Crystal; Space group; Theory; Remark; K_0 [GPa]
Tl2Te2O7; P1; r2SCAN; -; 80
scandium bismuth selenide (ScBiSe3); P21/m, no. 11; SevenNet-l3i5 (machine-learned potential); -; 30
Sc4C2SbS; P-6m2, no. 187; r2SCAN; -; 117
Ti2OsO6; Pbcn; r2SCAN; -; 238
rubidium potassium iridium chloride (Rb2KIrCl6); I4/m, no. 87; PET-MAD-S 1.6 (machine-learned potential); doubtful: the cell is unstable against strain in DFT; 23
LuNiB4; Pbam; r2SCAN; -; 211
La4SiAsS2; P2/m; r2SCAN+rVV10; -; 73
titanium selenide (Ti3Se); I-4, no. 82; r2SCAN; -; 136
lithium ytterbium antimonide (LiYbSb); Pnma, no. 62; r2SCAN+rVV10; -; 43
barium indium oxide (Ba3In2O6); Pmc21, no. 26; r2SCAN; -; 97
BaMg3(CO3)4; R32, no. 155; r2SCAN; -; 98
manganese chromium telluride (Mn2CrTe6); P-31m, no. 162; r2SCAN+rVV10; -; 35
MgRhCu2; P4/mmm; r2SCAN; -; 140
intermetallic Cu4In; Imma, no. 74; r2SCAN; -; 131
intermetallic Nb2Ga5; P4/mbm, no. 127; r2SCAN; -; 121
bismuth tin telluride (BiSnTe); P-3m1, no. 164; r2SCAN+rVV10; -; 31